Calculated properties

formula & symmetry & functional & magnetic moment [μB/formula unit] \\
\hline
Ba4Sn2Bi5 & I4/mmm & r²SCAN+rVV10 & 0.00 \\